Computed values

Ba$_4$CuAgO$_8$ (space group Cmmm, No. 65) / SevenNet-0 (machine-learned potential) / volume of the conventional unit cell 457.3 Å³ / number of formula units Z 2
NaNiTc$_2$O$_8$ (space group C2/m, No. 12) / r2SCAN+U / volume of the unit cell (Z = 2) 342.2 Å³
γ-tellurium(IV) oxide (space group P2$_1$2$_1$2$_1$, No. 19) / DFT-PBE / volume of the unit cell (Z = 4) 201.8 Å³
HfV$_2$O$_6$ (space group C2/m, No. 12) / hybrid DFT (HSE06) / cell volume (Z = 2) 245.5 Å³
KGdO$_2$ (space group P6$_3$/mmc, No. 194) / DFT (r2SCAN) / unit cell volume 133.0 Å³ / number of atoms in the cell 8
BiBr3 (space group P63/m) / PBE+D3(BJ) (remark: doubtful: it relaxed to a cell whose proportions differ from the given one's by over 8%) / cell volume 257.8 Å³ / number of atoms in the cell 8
FeO$_2$Cl (space group C2/m, No. 12) / DFT (r2SCAN) / unit cell volume 206.3 Å³ / number of atoms in the cell 16 / volume per atom 12.89 Å³
Ba$_5$Mg$_4$In$_4$ (space group C2/m, No. 12) / PET-OMAD-S (machine-learned potential) / volume of the unit cell (26 atoms) 882.0 Å³ / volume per atom 33.92 Å³